Calculated properties

hybrid DFT (HSE06) gives orthorhombic Cl1 Cs1 O2 (Cmcm, No. 63) (under biaxial strain of -3% in the (100) plane) a longest distance from Cs to its first shell of neighbours of 3.327 Å and a strain normal to the (100) plane of 2.713 %.